First-principles data

According to r2SCAN+U+rVV10, CrTl5Br8 in Cmmm has an E above hull of 76 meV per atom, a ρ of 5.28 g/cm3 and a spin-orbit-corrected formation energy per atom of -0.834 eV atom⁻¹.
According to DFT (r2SCAN), Hf2SnGeO8 in I-42m has a bulk modulus of 222 GPa.
According to DFT (r2SCAN), LaMgAl3 in I-4m2 has a wavelength of the reflectance dip of 520 nm and a R_min at the reflectivity dip of 57 %.
At the r2SCAN+rVV10 level, KRb3Cs4Br8 in R-3m shows a conduction-band density-of-states effective mass of 0.38 m_e, a 300 K effective density of conduction-band states NC of 5.9e+18 per cm³, a gap to the next-higher conduction band of 0.60 eV, a mh* of 3.6 m_e, a density-of-states mass md* for holes of 7.4 m_e and an effective valence band density of states (300 K) of 5.1e+20 per cm³.
According to r2SCAN+rVV10, the Al (111)/SrMg2Bi2 (0001) interface (remark: this method failed a lab check: work of separation) has a W_sep of 0.863 J m⁻².
At the r2SCAN+rVV10 level, C11H9N3O2S in P21 shows a Pugh's ductility index (B/G) of 1.90, a speed of longitudinal sound waves of 3.76 km s⁻¹, a shear sound velocity of 2.09 km s⁻¹, an average sound velocity of 2.33 km s⁻¹, a T_Debye of 315 K and a κ_min of 0.91 W m⁻¹ K⁻¹.
At the DFT (r2SCAN) level, Zn2Ag5Sr5 in C2/m shows a light transmittance τv of a 10 nm layer of 43 %, a width of the energy range where the principal components of Re ε differ in sign of 0.00 eV and a mean interband ε″ (800–2500 nm) of 36.
At the r2SCAN+rVV10 level, the neutral v_Na defect (site 2 of 2) in Na2K3RbAs2 in P3m1 (32-atom supercell) shows a total spin magnetic moment of the cell of 1 μ_B and a maximum local spin moment of 0.229 μ_B.
According to r2SCAN+rVV10, NbSrRbSe4 in P21/m has an E above hull of 15 meV per atom, an atomization energy per atom of 4.38 eV atom⁻¹ and a ρ of 4.27 g/cm3.
At the DFT (r2SCAN) level, ZnNi4La in Cmmm shows a bulk modulus of 134 GPa.
At the HSE06 with spin–orbit coupling level, a GaAsP (18.75% P)/AlGaAs (93.75% Al) heterostructure, pseudomorphic on GaAs(001) shows a conduction band offset (Al0.9375Ga0.0625As relative to GaAs0.8125P0.1875) of 0.0230 eV, a valence band offset (GaAs0.8125P0.1875 relative to Al0.9375Ga0.0625As) of 0.486 eV, a calculated band gap Eg of GaAs0.8125P0.1875 of 1.46 eV and a calculated band gap Eg of Al0.9375Ga0.0625As of 1.97 eV.
According to hybrid DFT (HSE06), AlGaF6 in R-3 has a calculated bandgap energy of 8.9 eV.
At the r2SCAN+rVV10 level, ZnC4N2H4I2 in P21/m shows an abs(CQ) for N of 3.44 MHz and a maximum nitrogen nuclear quadrupole resonance (NQR) frequency of 2.90 MHz.
According to hybrid DFT (HSE06), ZnAuLaAs2 in P3m1 has a calculated bandgap energy of 0.0 eV.
At the r2SCAN+rVV10 level, LaKTeS in R3m shows a minimum La–S interatomic distance of 2.93 angstrom, a minimum La–Te interatomic distance of 3.21 angstrom and a minimum K–S interatomic distance of 3.32 angstrom.
According to DFT (r2SCAN), Hf2O in Pnnm has a N(EF) with SOC of 0.24 per eV per atom and a SOC-corrected cohesive energy of 6.84 eV atom⁻¹.